Calculations on strontium ruthenium cobalt arsenide (SrRuCoAs₂) (space group I4̄m2) with BLYP yield a volume of 20.7 Å³ per atom.